Compound  Space group  Functional  Average QTAIM charge of Ag [e]  Average QTAIM charge of Au [e]  Average QTAIM charge of Sb [e]
AgAu5Sb6  C2/m  DFT-r2SCAN  -0.08  -0.57  0.49